| formula | space group | system | theory | remark | result |
|---|---|---|---|---|---|
| P21/m HfSe3(001) on Cmcm Ta3N5(001) | - | - | r²SCAN+rVV10 | - | ideal work of separation 0.510 J/m^2; closest atomic contact across the interface 2.94 Å; interface dipole -0.487 eV |
| CaMgSn | Pnma | - | r²SCAN | - | formation energy -0.7 eV per atom |
| CaPaCl6 | C2/m | - | r²SCAN+rVV10 | - | m*e (∥ layers) 4.5 mₑ; conduction-band density-of-states effective mass 6.4 mₑ; effective density of states in the conduction band at 300 K 4e+20 per cm³; splitting between the lowest CB and the next like-spin CB 0.03 eV; energy separation to the opposite-spin conduction band minimum 0.45 eV; DOS effective mass m*_DOS (holes) 21 mₑ |
| argutite (GeO2) | - | (Ga_Ge + Al_Ge) complex | HSE06 | - | Eb for EF = Ev + Eg/2 (positive means attraction) -0.36 eV; Eb for n-type limit, EF = Ec (positive means attraction) -0.36 eV; Eb for neutral pair from neutral constituents (positive means attraction) 0.25 eV |
| rhombohedral KLiSbTl | R3m, rhombohedral | - | PET-OMat-S (machine-learned potential) | - | lowest optical phonon frequency at Γ (imaginary shown as negative) 68.57 1/cm |
| Sc4Bi2SbSe | P2/m | - | r²SCAN+rVV10 | - | stiffness coefficient c44 57.4 GPa; stiffness coefficient c55 57.8 GPa; stiffness coefficient c66 44.2 GPa; stiffness coefficient c15 -18.7 GPa; stiffness coefficient c25 18.3 GPa; stiffness coefficient c35 0.0 GPa |
| orthorhombic AgGd2RbS4 | Cmcm, orthorhombic | - | r²SCAN+rVV10 | - | average Bader charge of Rb 0.81 e; average Bader charge of Ag 0.27 e; average Bader charge of Gd 1.93 e; average Bader charge of S -1.23 e |
| cubic AgF6K2Na | Fm-3m, cubic | - | MS1 | doubtful: a missing or small moment may come from starting with too little spin, or none | computed energy gap 0.0 eV |
| sulphotsumoite (Bi3STe2) | - | - | r²SCAN+rVV10 | - | stiffness coefficient c11 77.9 GPa; stiffness coefficient c12 22.0 GPa; stiffness coefficient c13 21.9 GPa; stiffness coefficient c33 32.2 GPa; stiffness coefficient c44 18.9 GPa; stiffness coefficient c14 10.5 GPa |
| SrMg11Pt | P-1 | neutral Sr-on-Mg antisite (next to 8 Mg and 2 Pt), 26-atom cell, from the pure elements | r²SCAN | - | formation energy 1.5 eV |
| monoclinic Cu2C3N6H6Br2 | P21/m, monoclinic | - | HSE06 | - | computed lowest direct bandgap 4.07 eV |
| a-GeSiTeSe (atomic ratio Ge:Si:Te:Se = 29:13:42:16) | - | - | r²SCAN+rVV10 | a learned potential made the glass | high-frequency relative permittivity (ε∞) 11.4; static dielectric constant 18.3 |
| monoclinic IrO6Y2 | P21/c, monoclinic | - | r²SCAN | - | shear modulus 39.8 GPa; Young's modulus E 99.9 GPa; Poisson's coefficient ν 0.25; ρ 6.60 g/cm3; bulk modulus 45.7 GPa; elastic anisotropy index Aᵁ 3.5 |
| tetragonal LaNb4O6 | P4/mmm, tetragonal | - | r²SCAN | - | formation energy -2.6 eV per atom |
| V5Pt3 | P-4m2 | - | HSE06 | - | density of states within about 0.2 eV of the Fermi energy 0.589 states/eV per atom |
| orthorhombic FHOZn | Pnma, orthorhombic | electron transport | HSE06+SOC | - | Seebeck coefficient at 300 K and a carrier concentration of 1e+18 cm⁻³ -380 μV K⁻¹; Seebeck coefficient at 300 K and a carrier concentration of 1e+19 cm⁻³ -192 μV K⁻¹; Seebeck coefficient at 300 K and a carrier concentration of 1e+20 cm⁻³ -57 μV K⁻¹ |
| LaUS2 | R-3m | - | r²SCAN | with spin-orbit coupling | energy above the lowest-energy combination of other phases 44 meV/atom |
| trigonal Co9H7 | P-31m, trigonal | - | r²SCAN | - | maximum magnetic moment on an individual atom 1.66 μB; magnetisation μ0M 0.57 T; abs(P(EF)) 70 %; energy of the lowest non-ferromagnetic order relative to the ferromagnetic state -11 meV per magnetic atom |
| orthorhombic BeN2Si | Pna21, orthorhombic | - | r²SCAN | - | Fröhlich effective mass for holes 2.2 mₑ; Fröhlich-model mass m* of conduction electrons 0.49 mₑ |
| Mg3GeO5 | C2/m | - | r²SCAN | - | computed lowest direct bandgap 4.02 eV |
| cubic NiPdScZn | F-43m, cubic | - | r²SCAN | - | imaginary dielectric function ε2 (interband only) at 0.5 eV 28; imaginary dielectric function ε2 (interband only) at 0.75 eV 16; imaginary dielectric function ε2 (interband only) at 1 eV 21; imaginary dielectric function ε2 (interband only) at 1.25 eV 14; imaginary dielectric function ε2 (interband only) at 1.5 eV 11; imaginary dielectric function ε2 (interband only) at 2 eV 11 |
| triclinic AgF12Rh2 | P-1, triclinic | - | r²SCAN+rVV10 | - | ωp 0.36 eV; root-mean-square Fermi velocity 0.74 ×10⁵ m/s; λ × ρ0 313 ×10⁻¹⁶ Ω m²; minimum plasma frequency 0.20 eV; plasma frequency along the direction where it is highest 0.53 eV; resistivity–mean free path product along the best axis 158 ×10⁻¹⁶ Ω m² |
| orthorhombic OsSiTi | Ima2, orthorhombic | - | r²SCAN | - | computed Eg (with SOC) 0.00 eV |
| N2O4 | P21/c | - | r²SCAN+rVV10 | - | N-projected ⟨ωph⟩ 858 1/cm; O-projected ⟨ωph⟩ 468 1/cm |
| Cs3TmSc2Te6 | C2/m | - | r²SCAN+rVV10 | 4f levels left out | energy above the convex hull 4 meV/atom; ρ 5.44 g/cm3; heat of formation with spin-orbit effects included -1.518 eV per atom |
| rhombohedral In4MnS8Sn(02-21) surface | R3m, rhombohedral | outermost layer S (out of 3 S), subsurface Mn | r²SCAN | - | work function φ 5.5 eV |
| KNb2PS10 | Pca21 | - | r²SCAN+rVV10 | - | average volume per atom 23 Å3/atom |
| hexagonal B4TaTi | P6/mmm, hexagonal | - | r²SCAN | - | average volume per atom 9 Å3/atom |
| monoclinic AgCa2Cs3F9 | C2/m, monoclinic | - | HSE06 | - | computed energy gap 2.6 eV |
| Ba5SrPd | Immm | - | r²SCAN | - | magnetisation μ0M 0.00 T; electron spin polarisation at εF 37 % |
| monoclinic In4MnS8Zn | Cm, monoclinic | - | r²SCAN+rVV10 | - | stiffness coefficient c11 59.0 GPa; stiffness coefficient c12 22.5 GPa; stiffness coefficient c13 23.9 GPa; stiffness coefficient c22 97.9 GPa; stiffness coefficient c23 43.3 GPa; stiffness coefficient c33 94.7 GPa |
| tetragonal As4Pt4Zr3 | I-42m, tetragonal | on the lattice of Zr3Pt4Sb4 | PBEsol | - | G_VRH 33.49 GPa; Hill-averaged Young's modulus 86.83 GPa; elastic tensor component C11 102.8 GPa; elastic tensor component C12 57.35 GPa; elastic tensor component C13 53.96 GPa; elastic tensor component C33 103.9 GPa |